{"compound": "RbBS2", "space_group": "R-3c", "method": "BSE on r²SCAN", "X-ray linear dichroism (XLD) at the sulfur K edge [Mb]": 0.34, "redshift of the first sulfur K-edge peak from the conduction band onset by the Bethe-Salpeter equation [eV]": 2.5}